DFT results

Task: estimate the r²SCAN+rVV10 result for FrCuPaSe3 (Cmcm, orthorhombic).
Answer: main component Vzz of the EFG tensor at Fr 15.3 ×10²¹ V/m², (Vxx − Vyy)/Vzz at the Fr site 0.80, main component Vzz of the EFG tensor at Cu -0.33 ×10²¹ V/m², (Vxx − Vyy)/Vzz at the Cu site 0.93, magnitude of e²qQ/h at the Cu site 1.74 MHz and highest nuclear quadrupole resonance frequency of copper 0.987 MHz